DFT results

With r2SCAN + SOC, we obtain for AsSe2 (C2/m) (remark: The undoped crystal's own electrons and holes change the coefficient by 10 μV/K or more up to 10¹⁹ per cm³ at 900 K, and the second set's often at heavier doping and lower temperature too. Those values hang on the gap, and on giving electrons and holes the same relaxation time. r2SCAN usually makes a gap too narrow. HSE06 gives these bands a gap of 1.08 eV) an intrinsic Seebeck coefficient at 600 K with DOS scattering of -559 uV/K and an intrinsic Seebeck coefficient at 900 K with DOS scattering of -359 uV/K.

Calculations on PdPt5Cu4 (P4/mmm) with r²SCAN yield a magnetic moment of 0.03 μB/atom.

Calculations on N on Se's site in BiInSe3 (R3m) (site 3a at 0 0 0.39, in the growth that favours it most) with r2SCAN+rVV10 with HSE06 band edges yield a defect formation energy of the +1 charge state for EF at the valence band edge of 3.94 eV, a defect formation energy of the 0 charge state for EF at the valence band edge of 3.33 eV and a defect formation energy of the -1 charge state for EF at the valence band edge of 3.33 eV.

With r²SCAN, we obtain for Y4ZrCu5 (P4/mmm) an intensity reflection coefficient at 450 nm of 36 %, an intensity reflection coefficient at 550 nm of 40 %, an intensity reflection coefficient at 633 nm of 49 % and an intensity reflection coefficient at 650 nm of 51 %.

Calculations on N on O's site in YCuW2O8 (P-1) (site 2i at 0.46 0.3 0.52) with r2SCAN with HSE06 band edges (remark: further charges may be stable) yield a no. of unpaired e⁻ (charge 0) of 1 and a no. of unpaired e⁻ (charge -1) of 0.00.

Calculations on SnI2Cl2 (C2/c) with r2SCAN+rVV10 yield a bulk modulus B0 of 7 GPa.

Calculations on orthorhombic Ni2Ge with r²SCAN yield a magnetic moment of 0.00 μB/atom.

With r2SCAN+rVV10 with HSE06 band edges, we obtain for Si_Al in strontium aluminum arsenide (Sr3AlAs3) (Cmce) (in the growth that favours it most) (remark: further charges may be stable) a defect formation energy of the +1 charge state for EF at the valence band edge of -0.37 eV.

Calculations on ordered In0.5Al0.5Ge (P4/mmm) with PET-MAD-S 1.6 (machine-learned potential) yield an enthalpy of formation of 0.28 eV per atom.

Calculations on ZrTi3Ge2 (I4mm) with r²SCAN yield a rigidity modulus of 71.0 GPa, a tensile modulus of 180 GPa, a Poisson's coefficient ν of 0.27, a ρ of 6.06 g cm⁻³, a bulk modulus −V(∂P/∂V) of 129 GPa and a universal anisotropy of 1.5.

With r²SCAN, we obtain for Zr6RuIn2 intermetallic (P-62m) a volume per atom of 21.9 Å³/atom.

With r²SCAN, we obtain for zinc tantalum nitride (Zn2TaN3) (Cmc2_1) a highest linear electro-optical (Pockels) coefficient of 3.39 pm/V, a maximum electro-optic figure of merit n³r of 54.2 pm/V and a largest n³r divided by the dielectric constant along the field of 4.29 pm/V.

With HSE, we obtain for AgBiO2 (C2/m) a volume per atom of 19.1 Å³/atom.

With r2SCAN+rVV10, we obtain for Ba2(C2O4)2·7H2O (C2/c) a hole density-of-states effective mass of 13 m_e, an effective valence band density of states (300 K) of 1.2e+21 per cm³ and a VB1–VB2 splitting of 0.00 eV.

With r2SCAN+rVV10, we obtain for barium ruthenium silver nitride (Ba2RuAgN) (P4/mmm) a N 2p electron count per atom (filled states) of 4.2 and an EF-referenced center of mass of the occupied N 2p partial DOS of -3.95 eV.

Calculations on La6CoAg2N (P21/c) with r²SCAN yield a distance between the nearest lanthanum and nitrogen atoms of 2.58 Å, a distance between the nearest lanthanum and cobalt atoms of 2.69 Å and a distance between the nearest lanthanum and silver atoms of 3.15 Å.